DFT results

* Pt4GeSi (space group P-6, #174): GGA-PBEsol unit cell volume 266.3 Å³, number of formula units Z 3
* SnGe3Si8 (space group Cm, #8): PET-OMat-S (machine-learned potential) unit cell volume 534.8 Å³, number of atoms in the cell 24
* YLuCo2 (space group Pm): r²SCAN unit cell volume 77.03 Å³, number of atoms in the cell 4
* SnGe4O9 (space group C2, #5): GGA-PBEsol unit cell volume 356.5 Å³, number of atoms in the cell 28, volume per atom 12.73 Å³
* ZrTaC2 (space group P-6, #174): GGA-PBEsol unit cell volume (Z = 3) 157.6 Å³
* hcp Li (space group P63/mmc, #194): MEAM (force field) unit cell volume (2 atoms) 42.52 Å³, volume per atom 21.26 Å³
* HfGeSi4N8 (space group Pm, #6): GGA-PBEsol unit cell volume (Z = 1) 163.7 Å³
* GaZn2CuTe4 (space group I-42m, #121): HSEsol unit cell volume 437.0 Å³, number of formula units Z 2, volume per atom 27.31 Å³
* Ni2GeSi (space group Pmc21): GGA-PBEsol unit cell volume 99.75 Å³, number of atoms in the cell 8
* In4AlAsP4 (space group R3m): r²SCAN unit cell volume (hexagonal axes) 755.1 Å³, number of atoms in the cell 30, volume per atom 25.17 Å³
* CoO (space group P42/mmc, #131): LDA unit cell volume 35.74 Å³, number of atoms in the cell 4
* GaTa6Sb (space group Pm-3, #200): GGA-PBEsol unit cell volume (8 atoms) 140.0 Å³, volume per atom 17.50 Å³
* Y2La2Ca7O9 (space group I4/mmm, #139): r²SCAN unit cell volume 640.4 Å³, number of formula units Z 2, volume per atom 16.01 Å³
* V4S3Se2Te3 (space group P3m1, #156): PBE+D3(BJ) unit cell volume 235.1 Å³, number of formula units Z 1, volume per atom 19.59 Å³
* AlHf4N3 (space group P63/mmc, #194): GGA-PBE unit cell volume 217.8 Å³, number of formula units Z 2, volume per atom 13.61 Å³
* InPd8P2 (space group C2/m, #12): r²SCAN unit cell volume 337.0 Å³, number of atoms in the cell 22
* Pt4Ta3C (space group P63/m, #176): r²SCAN unit cell volume 239.4 Å³, number of atoms in the cell 16
* In2Ba3O5Se (space group P4/mmm, #123): SevenNet-0 (machine-learned potential) unit cell volume (Z = 1) 218.4 Å³
* Al2In2PAs3 (space group P-4m2, #115): GGA-PBEsol unit cell volume (8 atoms) 198.1 Å³, volume per atom 24.76 Å³
* Zn2Ca3Sr3 (space group Pmma, #51): PET-OMat-S (machine-learned potential) unit cell volume (16 atoms) 602.1 Å³
* Lu2SiPO6N (space group Cm, #8): HSE unit cell volume 269.3 Å³, number of atoms in the cell 22
* MoTa3 (space group Immm, #71): HSE03 unit cell volume (Z = 2) 139.0 Å³
* Pt2W3C2 (space group P63/mmc, #194): r²SCAN unit cell volume (14 atoms) 177.0 Å³, volume per atom 12.64 Å³
* VZr2N3 (space group P-3m1, #164): r²SCAN (remark: doubtful) unit cell volume 65.56 Å³, number of atoms in the cell 6
* TiSrBaTe4 (space group P21/m, #11): GGA-PBEsol unit cell volume 490.5 Å³, number of atoms in the cell 14
* CaBaLi2SbAs (space group C2/m, #12): MACE-MPA-0 (machine-learned potential) unit cell volume 619.5 Å³, number of formula units Z 4
* Sn4SeS3 (space group P1, #1): rev-vdW-DF2 unit cell volume (16 atoms) 403.8 Å³
* ScAlN2 (space group Pna21): r²SCAN unit cell volume 193.9 Å³, number of formula units Z 4
* ScAuO (space group P-1, #2): r²SCAN unit cell volume (72 atoms) 1061 Å³, volume per atom 14.74 Å³
* CuMgO2 (space group Pmn21, #31): GGA-PBEsol unit cell volume (Z = 2) 92.13 Å³
* CoHgF2 (space group R-3m, #166): r2SCAN+U+rVV10 unit cell volume (hexagonal axes) 209.5 Å³, number of atoms in the cell 12, volume per atom 17.46 Å³
* CdPbBr2I2 (space group C2/m, #12): LDA unit cell volume (Z = 2) 399.8 Å³, volume per atom 33.32 Å³